DFT results

Calculations on Na6TiBr8 in R-3m with r²SCAN+U+rVV10 yield an E above hull of 6 meV per atom and a density of 3.40 g/cm3.

With SevenNet-0 (machine-learned potential), we obtain for BaLaTe2 in R-3m (+2% biaxial strain in the (0001) plane) an average volume per atom of 39.7 A^3/atom.

With r²SCAN+rVV10 shifted to the HSE06 gap, we obtain for C26H36CoN2O14 in P-1 a long-wavelength limit of the optical refractive index n_∞ of 1.64, a high-frequency dielectric constant of 2.70, a refractive index at 589 nm of 1.66, a long-wavelength Δn of 0.287, an optical birefringence at 589 nm of 0.309 and an Abbe no. of 45.

With r²SCAN+rVV10 shifted to the HSE06 gap, we obtain for Na3USe4 in Cmmm a long-wavelength limit of the optical refractive index n_∞ of 2.42, a high-frequency dielectric constant of 5.87, a refractive index at 589 nm of 2.75, a long-wavelength Δn of 0.329, an optical birefringence at 589 nm of 0.415 and a direct absorption edge (α = 1 μm⁻¹) of 1.92 eV.

Calculations on TiMoF6 in C2/m with r²SCAN+U yield a formation energy per atom of -3.22 eV per atom.

With r²SCAN+SOC, we obtain for BeGeAs2 in I-42d (remark: The undoped crystal's own electrons and holes change the coefficient by 10 μV/K or more up to 10¹⁸ per cm³ at 900 K, and the second set's often at heavier doping and lower temperature too. Those values hang on the gap, and on giving electrons and holes the same relaxation time. r2SCAN usually makes a gap too narrow. HSE06 gives these bands a gap of 1.19 eV) an undoped conductivity σ divided by scattering time τ at 600 K of 0.0016 ×10¹⁸ per Ω m s and an undoped conductivity σ divided by scattering time τ at 900 K of 0.046 ×10¹⁸ per Ω m s.

Calculations on ScTi2Mn9 in R-3m with r2SCAN meta-GGA yield a size of the Ti NMR quadrupolar coupling C_Q of 11.2 MHz and a highest ν_NQR(Ti) of 2.40 MHz.

Calculations on GdPdAl in Pnma with r2SCAN meta-GGA yield a bulk modulus B_0 of 99 GPa.

Calculations on a randomly substituted solid solution of Ni2Si0.25Ge0.75O4 in Fd-3m with HSE06 hybrid DFT yield a theoretical band gap of 4.14 eV.

With AMSET without the carriers' screening of phonons (r²SCAN's bands fitted to HSE06's, with spin-orbit coupling), we obtain for rhombohedral C60 polymer (C) in R-3m a relative contribution of polar optical phonons to electron scattering in the pure crystal at 300 K of 22 %, a ratio of the maximum n-type power factor along the best axis to the worst-axis power factor at the same carrier concentration (AMSET, 300 K) of 3.4, a peak n-type thermoelectric power factor S²σ at 300 K along the most favorable axis, from AMSET of 16.8 μW/(cm K²), an electron conductivity σ_n at 300 K (10¹⁹ electrons/cm³, AMSET) of 17 S/cm and a μ_n from AMSET at 300 K and 10¹⁹ electrons/cm³ of 11 cm² V⁻¹ s⁻¹.

Calculations on Cs2LiMoF6 in Fm-3m with Hartree-Fock yield an average volume per atom of 17.7 A^3/atom.

With r2SCAN meta-GGA, we obtain for alunite (KAl3(SO4)2(OH)6) an ω_max of 3678 cm^-1, a zone-center wavenumber ν_LO of the highest longitudinal mode of 3678 cm^-1, a centroid of the phonon DOS of 785 cm^-1, a Debye temperature Θ_D based on the mean phonon frequency ⟨ω⟩ of 1506 K, a width of the largest phonon bandgap of 2361 cm^-1 and an E_ZPE of 146.0 meV per atom.

With r2SCAN meta-GGA, we obtain for Y2Zn16Ga in R3m a CIE L* of 83, a CIELAB a* of 0.00, a CIELAB b* of -6 and a metric chroma C*_ab of 6.

With HSE06 hybrid DFT, we obtain for SnGe4S2Te3(11-20) surface in R3m (6.1 Å thick film) a theoretical band gap of 1.14 eV.

With r2SCAN meta-GGA, we obtain for VCr4Al in F-43m an average QTAIM charge of V of 0.80 e, an average QTAIM charge of Cr of -0.50 e and an average QTAIM charge of Al of 1.20 e.

With r²SCAN+rVV10 with HSE06 band edges, we obtain for F-43m CuBr(110) on Pnma LaRhO3(100), fit 2 a valence-band edge of the film above that of the substrate of -1.15 eV and a conduction-band edge of the film above that of the substrate of -1.11 eV.